Computed values

crystal & symmetry & theory & result \\
\hline
BaIrPtS₅O & P1, No. 1 & PBEsol & unit cell volume (Z = 1) 195.7 Å³; volume per atom 21.74 Å³ \\
cubic BaZrO3 & Pm-3m & LDA & unit cell volume (Z = 1) 71.64 Å³ \\